ZrO₂ (space group Pbcn) | DFT-r2SCAN (remark: with a line 95% as strong at 353 cm⁻¹) | Raman shift of the strongest line from 120 to 400 cm⁻¹: 251 cm^-1